DFT results

[r2SCAN] Zr3MoSe6 (space group R-3, rhombohedral) (remark: another spin order may be lower): magnetic moment per formula unit = 1.68 μB